Simulation summary

| formula | symmetry | theory | volume of the conventional unit cell [Å³] | number of formula units Z |
|---|---|---|---|---|
| orthorhombic Re₂O₇ | #19 | r²SCAN+D4 | 1020 | 8 |